Computed values

We ran r2SCAN+U on LiCo5O6 (C2/m) and found that its volume of the conventional unit cell (24 atoms) is 225.4 Å³.

We ran PET-MAD-S 1.6 (machine-learned potential) on orthorhombic ZrNbB₄ (#47) and found that its conventional cell volume (6 atoms) is 58.53 Å³ and its volume per atom is 9.755 Å³.

When cubic cesium lead chloride (#221) is calculated with r2SCAN, the unit cell volume is 183.1 Å³, the number of atoms in the cell is 5 and the volume per atom is 36.62 Å³.

We ran PET-OMAD-S (machine-learned potential) on monoclinic MgCu₂SnSe₄ (#12) (remark: doubtful: it relaxed to a cell whose proportions differ from the given one's by over 8%) and found that its unit cell volume (16 atoms) is 305.3 Å³.

We ran r2SCAN on triclinic Pt₄I₃Br₅ (#1) and found that its cell volume V is 376.2 Å³ and its number of atoms in the cell is 12.

We ran HSEsol on hexagonal AgTaSe₂ (#194) and found that its cell volume V (Z = 2) is 152.9 Å³.

When Co6Ir (R-3m) is calculated with r2SCAN, the cell volume V (hexagonal axes) is 243.8 Å³, the number of atoms in the cell is 21 and the volume per atom is 11.61 Å³.

When orthorhombic SnGeSi₂O₈ (#47) is calculated with MACE-MPA-0 (machine-learned potential), the cell volume V is 115.4 Å³ and the number of atoms in the cell is 12.

When cubic CaCd₃ (#221) is calculated with PBEsol, the unit cell volume is 94.67 Å³ and the number of atoms in the cell is 4.

When α-quartz SiO2 (P3221) is calculated with Tersoff (force field), the volume of the conventional unit cell is 123.6 Å³ and the number of atoms in the cell is 9.

We ran r2SCAN on Ba4Zn2Sb3P (Cm) and found that its unit cell volume (20 atoms) is 686.8 Å³.

We ran r2SCAN on Mg2CdZn2Te5 (Imm2) and found that its cell volume V (20 atoms) is 638.0 Å³.